First-principles data

| Compound | Symmetry | Method | Result |
|---|---|---|---|
| Ba1 F1 Pt1 | R3̄m | HSE06 with spin–orbit coupling | S_undoped(600 K) -162 uV/K; S_undoped(900 K) -104 uV/K |
| Cd1 Se4 Zn3 | Amm2 | r2SCAN with spin–orbit coupling | S_undoped(900 K) -576 uV/K |
| Ag1 Cu1 In2 S4 | I4̄2m | HSE06 with spin–orbit coupling | S_undoped(600 K) -622 uV/K; S_undoped(900 K) -401 uV/K |
| Ag2 Ba3 Te4 | C2/m | HSE06 with spin–orbit coupling | Seebeck coefficient along the most conductive principal axis at 900 K without doping -519 uV/K; thermopower S at 900 K (undoped, direction of second-highest electrical conductivity) -112 uV/K; thermopower S at 900 K (undoped, direction of third-highest electrical conductivity) 698 uV/K |